Calculated properties

Formula, Symmetry, System, Functional, Remark, Result
praseodymium monosilicide, "Pnma, orthorhombic", -, r2SCAN meta-GGA, -, mean Bader basin volume V_Bader of Pr 23.4 Å³; mean Bader basin volume V_Bader of Si 26.2 Å³
CoAl2SeO8, "Cmmm, orthorhombic", using the CoAl2TeO8 cell parameters, r2SCAN meta-GGA, -, highest spin moment of any atom 0.727 Bohr magnetons
K5AgO2Se, P4/mmm, +2% uniaxial strain along [001], HSE06 hybrid DFT, -, length of lattice vector a 5.247 Å; unit-cell parameter c 9.454 Å; ρ 2.643 g cm⁻³; mean distance to the closest neighbouring atom 2.542 Å; min. O–1NN distance 2.022 Å; maximum first-shell bond length around oxygen 2.022 Å
BaNi2Ge, P63/mmc, "(10-10) surface, 10.7 Å film", r2SCAN meta-GGA, -, mean distance to the closest neighbouring atom 2.516 Å; film thickness measured between the outermost atomic centers 9.703 Å; shortest interatomic distance 2.332 Å
Fe5TiO9, "Cc, monoclinic", -, "Meep, on r²SCAN with the gap of HSE06", -, wire-grid polarizer extinction ratio at 193 nm 31.7 dB; WGP transmittance at 193 nm 28 %
beta-yttrium pyrosilicate, "C2/m, monoclinic", at a temperature of 600 K, r2SCAN meta-GGA, -, κ_lat 4.0 W/(m·K); lattice thermal conductivity without isotope scattering 4.0 W/(m·K); polycrystalline lattice thermal conductivity (100 nm grain size) 3.2 W/(m·K); thermal diffusivity of the lattice 1.4 mm²/s; constant-volume heat capacity 2.81 MJ/(m³ K); anharmonic phonon line width in % of frequency (heat-capacity-weighted average) 4.0
ZnHfF6, "Fm-3m, cubic", -, r2SCAN meta-GGA, -, m*_DOS (electrons) 0.59 m_0; effective density of states in the conduction band at 300 K 1.1e+19 cm^-3; energy separation to the next conduction band 0.74 eV; hole effective mass m_h* 1.5 m_0; effective hole mass for density of states calculations 13 m_0; valence band effective density of states N_v at 300 K 1.2e+21 cm^-3
LaYMgGa, "F-43m, cubic", -, r2SCAN meta-GGA, -, mean Bader basin volume V_Bader of La 27.3 Å³; mean Bader basin volume V_Bader of Y 20.6 Å³; mean Bader basin volume V_Bader of Mg 22.7 Å³; mean Bader basin volume V_Bader of Ga 35.7 Å³
ordered BeTe0.75Se0.25, "P-4m2, tetragonal", selenium interstitial (Se_i), r²SCAN with HSE06 band edges, further charges may be stable, E(0/2-) - E_VBM 2.42 eV; E_CBM - E(0/2-) 0.20 eV
Ta4CoFe3, P4/mmm, -, r2SCAN meta-GGA, -, ρ 13.73 g cm⁻³; mean distance to the closest neighbouring atom 2.650 Å; length of lattice vector a 4.330 Å; unit-cell parameter c 6.130 Å; mean Co-site bond distance (CN = 8) 2.657 Å
SrMg2H6, "P-31m, trigonal", "substitutional calcium on the magnesium site (CaMg), site fraction 1/6", r²SCAN+D4, doubtful: it includes the strain energy of another functional's geometry, ΔE_sub -0.21 eV
Ti2NbRh2Al5, "P4/mbm, tetragonal", -, r2SCAN meta-GGA, "metallic, and in good metals electrons carry most of the heat", Pugh's ratio B/G 1.72; P-wave velocity V_P 7.05 km/s; shear sound velocity 4.03 km/s; average speed of sound 4.48 km/s; characteristic Debye temperature Θ 533 K; amorphous limit of the lattice thermal conductivity 1.3 W/(m·K)
Mg2InSbO6, R3, at 300 K, r2SCAN meta-GGA, -, frequency ω at which the normalized cumulative κ_L of 100 nm grains reaches 50% 94 cm-1; frequency ω at which the normalized cumulative κ_L of 100 nm grains reaches 90% 187 cm-1
Pt5B2, "C2/c, monoclinic", -, r2SCAN meta-GGA, -, 5d orbital population per Pt atom (occupied states) 8.9; occupied Pt 5d band center relative to the Fermi level -3.69 eV; 2p orbital population per B atom (occupied states) 2.5; occupied B 2p band center relative to the Fermi level -5.77 eV
CaIn2P2, "P63/mmc, hexagonal", -, HSE06 + SOC, -, number density of carriers of each sign without doping at 600 K 5.1e+14 cm^-3; number density of carriers of each sign without doping at 900 K 4.1e+16 cm^-3
C20H20N2NiO10, "P-1, triclinic", -, r²SCAN+rVV10, -, 2p orbital population per N atom (occupied states) 3.5; N 2p-band center vs. VBM (occupied states) -6.23 eV; 1s orbital population per H atom (occupied states) 0.5; H 1s-band center vs. VBM (occupied states) -6.60 eV; 3d orbital population per Ni atom (occupied states) 8.2; Ni 3d-band center vs. VBM (occupied states) -1.14 eV